r²SCAN gives Ni₂GaAs in Pmn2₁, no. 31 a unit cell volume of 107.0 Å³ and a number of formula units Z of 2.
r²SCAN predicts that Nb₂IrAl₃ in P6₃/mmc, no. 194 has a unit cell volume (Z = 2) of 185.4 Å³.
LDA gives Ni2CuZn5 in I4/mmm a unit cell volume of 188.2 Å³ and a number of atoms in the cell of 16.
GGA-PBEsol predicts that BaZrSb₂O₈ in P-3m1, no. 164 has a unit cell volume (Z = 1) of 213.8 Å³.